DFT results

| formula | theory | remark | insulator density [g/cc] | high-frequency dielectric constant of the insulator |
|---|---|---|---|---|
| amorphous Ta0.8Tb0.2O2.3 on 4H-SiC | r2SCAN | a learned potential made the glass | 7.186 | 3.852 |